First-principles data

Y-Fe compound YFe3 in R-3m, #166 | BEEF-vdW | net moment per formula unit: 6.07 μB
rhombohedral Gd6UO12 | HISS (remark: other calculations of this phase find no net moment) | net magnetic moment: 42.00 μB per formula unit
Ta-Fe-Cu compound Ta5Fe4Cu in P4/mmm, #123 | optB88-vdW (remark: another spin order may be lower) | net magnetic moment: 3.40 μB/formula unit
rubidium palladium telluride (Rb2PdTe2) in Immm, #71 | r2SCAN | total magnetic moment per formula unit: 0.00 μB
K2BaGe2Te2O12 in P-3, #147 | vdW-DF-cx | total spin moment: 0.00 μB per formula unit
potassium sodium iron fluoride (K2NaFeF6) in Fm-3m, #225 | r2SCAN+U | magnetic moment per formula unit: 0.00 μB
Ba-Ni-Rh compound Ba6NiRh in R-3, #148 | r2SCAN | total magnetic moment per formula unit: 1.05 μB
nickel aluminum germanide (NiAlGe) in F-43m, #216 | r2SCAN | total spin moment per formula unit: 0.00 μB
vanadium nickel germanide (VNi6Ge6) in P6/mmm, #191 | r2SCAN (remark: another spin order may be lower) | magnetic moment: 2.40 μB/formula unit
AgBiP2S6 in P21, #4 | r2SCAN | total magnetization: 0.00 μB per formula unit
Sr2TiSiO6 in P4/mmm, #123 | r2SCAN | total spin moment: 0.00 μB/formula unit
MoMn4OsZn2C in Pmmm, #47 | revTPSS | net magnetic moment: 8.72 μB per formula unit